GGA-PBEsol run on B2NP (No. 31) finished: volume = 8.5 Å³/atom
r2SCAN+rVV10 run on C10H19N2O5P (No. 2) finished: volume = 8.2 Å³/atom